Simulation summary

NiMo2O7 (space group P21), (001) surface, on: cation; r²SCAN+U; adsorption energy of H2O on a metal or metalloid ion -1.00 eV; adsorption energy of NH3 on a metal or metalloid ion -1.40 eV; adsorption energy of H2O on a metal or metalloid ion less that of NH3 0.40 eV